First-principles data

With r2SCAN, we obtain for Ba2Cu2ZrS5 [C2/m] an average longitudinal optical (LO) phonon energy of 25 meV. Calculations on N on Se's site in Cu2ZnSnSeS3 [P1] (in the growth that favours it most) with r2SCAN with HSE06 band edges (remark: further charges may be stable) yield a formation energy with the Fermi level at midgap of 2.73 eV. Calculations on monoclinic Y₃Zn₄Si₂ [C2/m] with r2SCAN yield an enthalpy of formation of -0.6 eV/atom. With r2SCAN, we obtain for orthorhombic Cu₆Au₅Ga [Cmmm] a mean ε2 over 800–2500 nm (interband only, no Drude term) of 24. With r2SCAN, we obtain for tetragonal Ag₃PSe₄ [I-42m] an electron band mass of 0.11 mₑ. Calculations on monoclinic TlIrCl₆ [C2] with r2SCAN+rVV10 yield an energy above hull (E_hull) of 0.0 meV atom⁻¹, an atomisation energy per atom of 3.13 eV/atom, a volumetric mass density of 4.99 g/cm^3 and a SOC-corrected formation energy of -0.893 eV/atom. With GFN1-xTB (tight binding), we obtain for B6As5Sb [Cm] (-1% biaxial strain in the (001) plane) a volume per atom of 13 Å³/atom. Calculations on tetragonal W₃Al₄ [I4/mmm] with r2SCAN yield an unscreened Drude ħω_p of 3.95 eV, a smallest principal value of unscreened ħω_p of 2.30 eV, a lowest plasmon frequency of 20.29 eV, an absorptance averaged over the solar spectrum in the opaque limit of 51 %, a T_vis of a 10 nm film of 34 % and a hyperbolic bandwidth of 0.00 eV. Calculations on monoclinic Bi₂Sn₃S₆ [C2/m] with r2SCAN+rVV10 yield an energy above hull (E_hull) of 43 meV atom⁻¹, an atomisation energy per atom of 3.53 eV/atom, a volumetric mass density of 5.73 g/cm^3 and a SOC-corrected formation energy of -0.387 eV/atom. Calculations on trigonal Ta₂VC₃ [P-3m1] with r2SCAN, for the best-conducting or the mean polarisation (remark: above a zero of ε1 at 2.04 eV that is too damped to count) yield a lowest plasmon energy (best-conducting or mean polarization) of 23.83 eV. With r2SCAN with HSE06 band edges, we obtain for a missing Ca atom (V_Ca) in tilasite (CaMg(AsO₄)F) an emission linewidth at 300 K for electron capture by the -1 charge state of 0.81 eV. Calculations on tetragonal LaYPt₄Ga₄ [P4mm] (1/1 superlattice) with v2-sregTM yield a density of electronic states g(E) within roughly 0.4 eV on either side of the Fermi level of 0.576 states/eV per atom. With HSE06, we obtain for triclinic Ag₂HgGeTeSe₃ [P1] a calculated E_g of 1.1 eV. Calculations on γ-InSe [R3m] with r2SCAN + SOC (remark: The undoped crystal's own electrons and holes change the coefficient by 10 μV/K or more up to 10¹⁸ per cm³ at 900 K, and the second set's often at heavier doping and lower temperature too. Those values hang on the gap, and on giving electrons and holes the same relaxation time. r2SCAN usually makes a gap too narrow. HSE06 gives these bands a gap of 1.13 eV) yield an intrinsic carrier concentration n_i at T = 600 K of 4.2e+15 per cm³ and an intrinsic carrier concentration n_i at T = 900 K of 1.2e+17 per cm³. With HSE06, we obtain for monoclinic Cs₃SbCl₂F₆ [C2/m] a calculated E_g^dir of 4.34 eV, a bandgap calculated with spin–orbit coupling (SOC) of 4.31 eV and a calculated SOC-corrected minimum direct gap of 4.31 eV. Calculations on C on Bi's site in Ca2BiF [P21/c] (in the growth that favours it most) with r2SCAN+rVV10 with HSE06 band edges (remark: further charges may be stable) yield a formation energy with the Fermi level at midgap of 3.06 eV. With r2SCAN, we obtain for Y2PtGa [P21/m] a reflectivity (450 nm) of 42 %, a reflectivity (550 nm) of 55 %, a reflectivity (633 nm) of 58 % and a reflectivity (650 nm) of 58 %. Calculations on electrons in the conduction band of orthorhombic BaLa₂O₄ [Cmcm] with r2SCAN + SOC yield a Seebeck coefficient α for a doping density of 1e+18/cm³ at 300 K of -460 uV/K, a Seebeck coefficient α for a doping density of 1e+19/cm³ at 300 K of -265 uV/K, a Seebeck coefficient α for a doping density of 1e+20/cm³ at 300 K of -102 uV/K and a Seebeck coefficient α for a doping density of 1e+21/cm³ at 300 K of -26 uV/K. With PBEsol, we obtain for ZrMo2O8 [C2/c] (-2.25% uniaxial strain along [001]) (remark: without LO-TO splitting) a highest-frequency Γ mode without LO–TO splitting of 1001 1/cm. With r2SCAN, we obtain for tetragonal LaPdPtIn₂ [P4/nmm] an electronic density of states at the Fermi level N(E_F) of 0.64 per eV per atom. Calculations on C on P's site in Cd2GeP4 [Pnma] (site 8d at 0.04 0.52 0.67, in the growth that favours it most) with r2SCAN with HSE06 band edges yield a formation energy with the Fermi level at midgap of 2.08 eV. With r2SCAN+rVV10 with HSE06 band edges, we obtain for hexagonal CuScO₂(11-20) on cubic Ge(100) a VBO (film − the substrate) of -1.87 eV and a CBO (film − the substrate) of 1.11 eV. With r2SCAN, we obtain for monoclinic BiAu₃O₆ [C2/m] (calculated at 300 K) a cutoff frequency for 50% of the phonon heat transport of 50 1/cm and a cutoff frequency for 90% of the phonon heat transport of 180 1/cm. Calculations on trigonal scandium(III) sulfide (Sc₂S₃) [P-3m1] with r2SCANh yield a calculated minimum direct band gap of 3.264 eV. Experimentally, Sc2S3 (Fddd) has a band gap of 2.8 eV. With r2SCAN with HSE06 band edges, we obtain for a NiGe/CdSe(000-1) Schottky contact (remark: this method failed a lab check: a barrier's change between two contacts on one III–V crystal; this method failed a lab check: a barrier's change between two nitrides or other such compounds on Si or Ge) a φ_Bn of 0.158 eV and a φ_Bp of 1.26 eV. With PBEsol, we obtain for cubic Ti₃AlN [Pm-3m] a bulk elastic modulus of 175 GPa. With r2SCAN+rVV10, we obtain for a-SbS (remark: a learned potential made the glass) a specific mass of 4.47 g/cm^3. With r2SCAN+rVV10, we obtain for tetragonal Rb₂MgSnTe₄ [I-42m] an electron mass m* in the basal (ab) plane of 0.41 mₑ and a conduction-band effective mass along c of 0.52 mₑ. Calculations on the orthorhombic magnesium metasilicate perovskite(120) surface (terminated by O over O and MgO) with r2SCAN yield a surface relaxation Δz of the outer O atoms (relative to the slab center, outward positive) of 0.34 Å. Calculations on hexagonal Y₈Ru [P-62m] with r2SCAN yield a mean atomic spin moment of ruthenium including its induced spin density of 0.18 μ_B. Calculations on a missing Rb atom (V_Rb) in orthorhombic rubidium triiodide (RbI₃) [Pnma] (host decomposition products as atomic reservoirs) with r2SCAN+rVV10 with HSE06 band edges yield a formation energy with the Fermi level at midgap of 0.46 eV. Calculations on hexagonal Y₃Ir₂AuIn₃ [P-62m] with r2SCAN yield a calculated E_g of 0.0 eV.